{"formula": "Ca₂MgZn₇", "sg": "P-4m2, no. 115", "xc": "r2SCAN meta-GGA", "Zn 3d orbital occupancy per atom": 10, "zinc 3d band centre (filled states only, Fermi level at zero) [eV]": -7.45}
{"formula": "ScAlN₂", "sg": "Pmmn, no. 59", "case": "+3% [100] uniaxial strain", "xc": "HSE06 hybrid DFT", "calculated energy band gap [eV]": 2.02}
{"formula": "Ba₃SrMg₄F₁₆", "sg": "Cm, no. 8", "case": "conduction electrons", "xc": "HSE06 with spin–orbit coupling", "thermoelectric power at 600 K and a carrier density of 1e+18 cm⁻³ [μV/K]": -504, "thermoelectric power at 600 K and a carrier density of 1e+19 cm⁻³ [μV/K]": -308, "thermoelectric power at 600 K and a carrier density of 1e+20 cm⁻³ [μV/K]": -131}
{"formula": "keutschite (AgCu₂AsS₄)", "case": "(111) slab", "xc": "r²SCAN+rVV10", "remark": "may be polar", "γ_surf [J m-2]": 0.54}